First-principles data

* HfVS2Se2 (C2/m): rVV10 lowest zone-center optical phonon frequency (negative if imaginary) 51.05 cm-1
* chalcopyrite AgTlSe2, (100) plane strained biaxially by -0.75%: PET-OMAD-S (machine-learned potential) lowest zone-center optical phonon frequency (negative if imaginary) 29.99 cm-1
* BaAg2Si2 (#139), keeping the BaAg2Ge2 lattice: DFT-HSE06 lowest zone-center optical phonon frequency (negative if imaginary) 62.92 cm-1
* BaLaCu2Sb2 (P-3m1): PET-MAD-S 1.6 (machine-learned potential) lowest zone-center optical phonon frequency (negative if imaginary) 67.89 cm-1
* MgCdHgZnSe4 (#6): DFT-PBEsol lowest zone-center optical phonon frequency (negative if imaginary) 27.76 cm-1
* CrCoGe (#194): PET-OMat-S (machine-learned potential) lowest zone-center optical phonon frequency (negative if imaginary) 116.5 cm-1
* Bi3AsS6 (#160): MACE-MPA-0+D3(BJ) (machine-learned potential) lowest zone-center optical phonon frequency (negative if imaginary) -26.11 cm-1
* CaZn4Se5 (#119): DFT-PBEsol lowest zone-center optical phonon frequency (negative if imaginary) 20.23 cm-1, average high-frequency dielectric constant 6.720, isotropically averaged refractive index n(λ → ∞) 2.592
* RbK2NaBr4 (#10), (001) plane strained biaxially by -1.5%: DFT-PBEsol lowest zone-center optical phonon frequency (negative if imaginary) 36.97 cm-1, average high-frequency dielectric constant 2.703, isotropically averaged refractive index n(λ → ∞) 1.644
* KZnP (#194): DFT-PBEsol lowest zone-center optical phonon frequency (negative if imaginary) 58.04 cm-1
* Ga2Al3P4As (Imm2), at 8 GPa: DFT-HSE06 lowest zone-center optical phonon frequency (negative if imaginary) 76.26 cm-1
* GaIn2BAs4 (#156): PET-OMAD-S (machine-learned potential) lowest zone-center optical phonon frequency (negative if imaginary) 30.25 cm-1
* Y2ScInN4 (#123), (001) plane strained biaxially by -1%: DFT-r2SCAN lowest zone-center optical phonon frequency (negative if imaginary) -170.1 cm-1
* Ag2InGaSe2Te2 (C2), +3% biaxial strain in the (001) plane, other dimensions held: DFT-PBEsol lowest zone-center optical phonon frequency (negative if imaginary) 28.73 cm-1
* SrPbTeO6 (#149), strained +3% in shear between [0001] and [11-20]: DFT-PBEsol lowest zone-center optical phonon frequency (negative if imaginary) 85.66 cm-1, average high-frequency dielectric constant 3.970, isotropically averaged refractive index n(λ → ∞) 1.992
* MgGeO3 (#155): SevenNet-l3i5 (machine-learned potential) lowest zone-center optical phonon frequency (negative if imaginary) 191.9 cm-1